Computed values

[HSE06] wurtzite GaN (P63mc), P on N's site next to interstitial Li: complex binding energy (isolated defects minus complex) for (P_N–Li_i)• formed from P_N× + Li_i• = 0.25 eV
[r2SCAN] tetragonal IrAg2Zn5 (I4/mmm): CIELAB lightness L* = 80, a* (CIELAB colour) = 4, yellowness (b*) = 10, chroma C* = 11
[r2SCAN] monoclinic CrTi2S4 (C2/m): EFG V_zz (Cr) = -1.73 ×10²¹ V/m², EFG asymmetry parameter η at the Cr site = 0.14, absolute value of the nuclear quadrupole coupling constant of chromium = 6.29 MHz, Cr NQR frequency ν_NQR (highest line) = 3.16 MHz, EFG V_zz (Ti) = -2.41 ×10²¹ V/m², EFG asymmetry parameter η at the Ti site = 0.21
[r2SCAN] MoAl3 (C2/m): elastic constant C11 = 307 GPa, elastic constant C12 = 108 GPa, elastic constant C13 = 45.1 GPa, elastic constant C22 = 250 GPa, elastic constant C23 = 90.1 GPa, elastic constant C33 = 289 GPa
[HSE06] cubic CrBiO3 (Pm-3m), in the TiBiO3 lattice (remark: doubtful): computed energy gap = 1.25 eV [observed: unstrained CrBiO3 (C2/c): band gap = 2.7 eV (approximate value)]
[r2SCAN+rVV10] orthorhombic Na2BeSe2 (Ibam): modulus of rigidity (G) = 19 GPa, elastic modulus = 48 GPa
[r2SCAN] TlSe-type KInS2 (I4/mcm), T = 300 K: wavenumber below which modes carry 50% of the heat in a polycrystal with 100 nm grains = 60 cm^-1, wavenumber below which modes carry 90% of the heat in a polycrystal with 100 nm grains = 133 cm^-1
[r2SCAN] Pd12AuIn3 (P4/mmm): ρλ product along the least favorable axis = 17.8 ×10⁻¹⁶ Ω m²